r2SCAN gives hexagonal Ba3Ga2Al4 (P-6m2) a cell volume V (18 atoms) of 549.0 Å³.